Computed values

| Compound | Symmetry | System | Functional | Result |
|---|---|---|---|---|
| Hg2BeTe3 | Cmc21 | - | HSE06 + SOC | Seebeck coefficient at zero doping and T = 600 K -514 uV/K; Seebeck coefficient at zero doping and T = 900 K -351 uV/K |
| V₂IrC | P6₃/mmc | - | DFT-PBEsol | DOS near E_F (about ±0.2 eV) 0.616 states/eV per atom; Hill shear modulus 166.8 GPa; E_Hill 421.7 GPa; elastic stiffness constant C11 525.7 GPa; elastic stiffness constant C12 177.4 GPa; elastic stiffness constant C13 171.5 GPa |
| Nb₄RhCu | Cmmm | - | DFT-r2SCAN | spectral reflectance at 589 nm 59.76 %; extinction coefficient k at 589 nm 3.778; refractive index at a wavelength of 193 nm 1.073; extinction coefficient k at 193 nm 2.596 |
| NiU3O10 | P-1 | at 300 K | r2SCAN+U | lattice thermal conductivity along the a axis within a single 100 nm grain 3.4 W/(m K); κ_L along b in a single 100 nm grain 3.9 W/(m K); c-axis lattice thermal conductivity of a single 100 nm grain 3.1 W/(m K) |
| Ba₃Si₂N₂ | P2₁/m | - | r2SCAN+rVV10 | calculated bandgap 0.00 eV |
| NiMnO₂F₂ | P2/c | temp. 300 K | r2SCAN+U | frequency below which phonons contribute 50% of κ_L in 100 nm grains 124 cm-1; frequency below which phonons contribute 90% of κ_L in 100 nm grains 278 cm-1 |
| Ca₃Pd₃Zn₂ | Cmcm | - | DFT-r2SCAN | ħω_p 3.86 eV; root mean square (RMS) electron velocity on the Fermi surface 5.79 ×10⁵ m/s; product of electrical resistivity ρ and carrier mean free path λ 20.9 ×10⁻¹⁶ Ω m²; ħω_p,min 2.93 eV; ω_p,max 4.51 eV; ρλ product along the best axis 17.2 ×10⁻¹⁶ Ω m² |
| LiPtGa | P63/mmc | (10-12) surface | DFT-r2SCAN | surface energy γ 0.99 J/m² |
| Ni₂AlO₄ | Fd3̄m | (310) slab | DFT-r2SCAN | surface energy γ 1.54 J/m² |
| Ba4Pd3Ag | Pmm2 | - | DFT-r2SCAN | interband part of Im ε(ω) at a photon energy of 3 eV 10; interband part of Im ε(ω) at a photon energy of 5 eV 3.1 |
| Ba4Sr3Ca2 | C2/m | (110) surface, 12.5 Å film | r2SCAN+SOC | surface energy γ 0.39 J/m² |
| RbBi2Cl7 | Cmmm | - | r2SCAN+rVV10 | CBM effective mass 0.27 m0 |
| GeSSe (37.5% Se) | Pnma | random alloy | r2SCAN+rVV10 | heat of formation -0.25 eV per atom |
| Pt4AgPdGe2 | Cm | - | DFT-PBEsol | heat of formation -0.29 eV per atom |
| MnPt₃Se₈ | R3̄m | temp. 600 K | r2SCAN+rVV10 | median group speed of heat-carrying modes in the direction of best heat conduction 1.9 km/s; median lifetime of the phonons responsible for heat conduction along the easiest heat-flow direction 22 ps |
| Fm-3m TaC(100) on F-43m AgI(110) | - | - | r2SCAN+rVV10 | shortest film–substrate distance 2.21 angstrom; dipole-induced potential shift at the interface -0.805 eV |